formula  space group  method  elastic tensor component C44 [GPa]  elastic tensor component C55 [GPa]  elastic tensor component C66 [GPa]
YSc3  Imm2  r²SCAN  30.6  29.6  32.0
Sc2Zn3Ga  Pmm2  r²SCAN  78.2  63.4  64.3